DFT results

| formula | space group | system | theory | result |
|---|---|---|---|---|
| β-CuSCN | P63mc | H_{i} center, Δμ at the growth limit of lowest defect ΔHf | r2SCAN with HSE06 band edges | formation energy with Fermi level at valence band top (charge +1) 1.32 eV; formation energy with Fermi level at valence band top (charge 0) 1.40 eV; formation energy with Fermi level at valence band top (charge -1) 2.57 eV |
| Sr2CuRuO6 | I4/m | - | r2SCAN+U | plasma frequency 1.46 eV; rms Fermi velocity 1.43 ×10⁵ m/s; resistivity times mean free path 35.9 ×10⁻¹⁶ Ω m²; lowest plasma frequency 1.30 eV; highest plasma frequency 1.54 eV; resistivity times mean free path along best axis 34.7 ×10⁻¹⁶ Ω m² |
| CsGaH3 | P-1 | - | DFT-r2SCAN | r2SCAN gap without the coupling 3.71 eV |
| Fe2Pt3Ni4 | C2/m | - | PBEsol+DMFT | largest lasting moment of a d shell in the paramagnet 2.662 μB; largest instantaneous moment of a d shell 2.865 μB |